At the r2SCAN level, CuMgSnS4 in Imma shows a 3d-projected electron count per Cu site in the occupied bands of 9.5, an occupied Cu 3d band center relative to the Fermi level of -2.04 eV, a 5s-projected electron count per Sn site in the occupied bands of 1.2, an occupied Sn 5s band center relative to the Fermi level of -8.04 eV, a 5p-projected electron count per Sn site in the occupied bands of 2.0 and a 3p-projected electron count per S site in the occupied bands of 4.8.

According to r2SCAN+rVV10, Ta-site Mn (MnTa) in L12 TaCo3 (1 of 8 replaced) has a N(E) within ~0.4 eV of E_F of 0.705 states/eV per atom, a spin polarization near the Fermi level of -75.28 %, a total spin moment m_s of the cell of 21.95 μ_B and a largest atomic spin magnetic moment of 3.555 μ_B.

According to r2SCAN, Ag3TaF8 in C2/c, #15 has an electron effective mass m_e* at 4° to [101] of 0.55 m_0, an electron effective mass m_e* at 5° to [10−1] of 0.60 m_0 and an effective electron mass in the b direction of 0.66 m_0.

At the r2SCAN level, CaY3Zn4 in P4/mmm, #123 shows a shortest Y–Zn bond length of 3.07 Å and a shortest Ca–Zn bond length of 3.13 Å.